SevenNet-0 (machine-learned potential) predicts that Rb2CsYF6 in Fm-3m has a volume of 25.0 Å³/atom.
r2SCAN gives Ca2Mn12P7 in P-6 an electrons per atom (filled shells, Mn 3d) of 5.8, a band centre from the Fermi level (filled shells, Mn 3d) of -3.01 eV, an electrons per atom (filled shells, P 3p) of 4.2 and a band centre from the Fermi level (filled shells, P 3p) of -4.74 eV.
r2SCAN predicts that SrReF6 in Fm-3m has an energy above hull of 0.0 meV/atom, a cohesive energy of 4.88 eV/atom, a density of 3.87 g/cm³ and a formation energy with spin-orbit coupling of -3.049 eV/atom.
r2SCAN predicts that Sr2CuZn5 in Cmcm has an absorption of a small sphere in water (400 to 700 nm) of 21 μm²/μm³ and an absorption of a small sphere in water (700 to 1350 nm) of 3.6 μm²/μm³.
r2SCAN+rVV10 predicts that HgI2Br8 in C2/m has an energy above hull of 52 meV/atom, a cohesive energy of 1.54 eV/atom, a density of 4.66 g/cm³ and a formation energy with spin-orbit coupling of -0.129 eV/atom.
r2SCAN with spin–orbit coupling predicts that RbSnI2Br in P2_1/m has a valence spin splitting of 0.00 meV, a valence spin splitting coefficient α of 0.00 eV Å, a conduction spin splitting of 0.00 meV and a conduction spin splitting coefficient α of 0.00 eV Å.
r2SCAN+rVV10 shifted to the HSE06 gap predicts that Cs2GeI2Br4 in I4/mmm has a calculated onset above band gap of 0.53 eV, an onset of direct absorption at 10 per μm of 2.38 eV, a direct absorption at 589 nm of 7.2 per μm and an efficiency of an ideal solar cell 0.5 μm thick by direct absorption of 19.0 %.
r2SCAN gives Al in contact with GaSb(001) an interface energy of 0.85 J/m².
HSE06 predicts that Ba3(CO3)Cl4 in Pnma has a calculated least direct gap of 6.51 eV and a calculated band gap with spin-orbit coupling of 6.51 eV.
the study of doping limits (r2SCAN, against HSE06's band edges) gives In2GeS in I-42d a n-type doping limit below the conduction-band bottom of -0.70 eV, a p-type doping limit above the valence-band top of 0.42 eV and a lower doping limit of -0.70 eV.
HSE06 gives C4H5N3O2 in P2_1/c a calculated band gap of 5.18 eV.
r2SCAN gives tungsten trioxide (WO3) in Im-3 a bulk over shear modulus of 0.50, a longitudinal sound speed of 4.73 km/s, a transverse sound speed of 3.49 km/s, a mean sound speed of 3.75 km/s, a Debye temperature of 475 K and a minimum lattice thermal conductivity of 1.2 W/(m K). When WO3 (phase not stated) is measured, the Debye temperature is 380 K (1 to 55 K, calorimetric, heat capacity).